{"compound": "C6H8N10S2Zn", "space_group": "P-1, triclinic", "method": "r2SCAN+rVV10", "E_hull [meV per atom]": 295, "E_coh [eV per atom]": 4.42, "D_calc [g cm⁻³]": 1.88}
{"compound": "Eu2Mg3H10", "space_group": "C2/m", "method": "r2SCAN meta-GGA", "E_hull [meV per atom]": 14, "E_coh [eV per atom]": 2.62, "D_calc [g cm⁻³]": 3.89}
{"compound": "InBe2RbCl6", "space_group": "C2/c, monoclinic", "method": "r2SCAN+rVV10", "E_hull [meV per atom]": 73, "E_coh [eV per atom]": 3.57, "D_calc [g cm⁻³]": 2.58}
{"compound": "MnB2H8", "space_group": "I41/acd, tetragonal", "method": "r2SCAN meta-GGA", "E_hull [meV per atom]": 0.0, "E_coh [eV per atom]": 3.24, "D_calc [g cm⁻³]": 1.57}